crystal & symmetry & functional & result \\
\hline
inverse perovskite Ti$_3$InC & - & PBE & cell volume V (Z = 1) 76.49 Å³; volume per atom 15.30 Å³ \\
Ti$_4$TaMn$_5$ & P4/mmm & r²SCAN & unit cell volume 139.1 Å³; number of formula units Z 1 \\